Computed values

| crystal | space group | system | theory | remark | result |
|---|---|---|---|---|---|
| zinc blende Ge0.5Si0.5 | F-43m | Ru_Ge defect, in the growth environment that most promotes this defect | r2SCAN with HSE06 band edges | further charges may be stable | formation energy with Fermi level in mid gap 2.44 eV |
| Tl2Au2P2Se6 | C2/m | (110) surface, terminated by Se over Tl | r2SCAN+rVV10 | - | surface energy 0.23 J/m² |
| Ba2LaSnS5 | Cmc21 | - | r2SCAN+SOC | The undoped crystal's own electrons and holes change the coefficient by 10 μV/K or more up to 10²¹ per cm³ at 300 K, up to 10²¹ at 600 K and up to 10²¹ at 900 K, and the second set's often at heavier doping and lower temperature too. Those values, of which some even have their sign reversed, hang on the overlap, and on giving electrons and holes the same relaxation time. r2SCAN can close a real gap. HSE06 gives these bands no gap | undoped conductivity over relaxation time (300 K) 85 ×10¹⁸ per Ω m s; undoped conductivity over relaxation time (600 K) 85 ×10¹⁸ per Ω m s; undoped conductivity over relaxation time (900 K) 85 ×10¹⁸ per Ω m s |
| NdTeCl | P4/nmm | - | r2SCAN and r2SCAN+rVV10 | - | electronic permittivity 8.20; ionic permittivity 8.17; refractive index 2.86; birefringence 0.301; reflectance below the gap 0.233; electronic polarisability 13.7 Å³ per formula unit |